Calculations on the (100) ZrRhCuSi₂ surface in I4̄m2 (film thickness 3.7 Å) with r2SCAN+SOC yield a N(E) within ~0.2 eV of EF of 0.608 states/eV per atom.
With TM, we obtain for C11b Cr₂Al (+1.6% (110) biaxial strain) a N(E) within ~0.2 eV of EF of 0.833 states/eV per atom, a ⟨vF⟩ of 2.806 10⁵ m/s, a strain energy of 7.600 meV per atom and a mean in-plane stress (negative in compression) of 6.025 GPa.
Calculations on the (110) Mg₄IrCu surface in P4/mmm (film thickness 9.1 Å) with PBEsol yield a N(E) within ~0.2 eV of EF of 0.508 states/eV per atom.
Calculations on Rh₅TlAl₄ in P4/mmm with BEEF-vdW yield a N(E) within ~0.2 eV of EF of 0.270 states/eV per atom.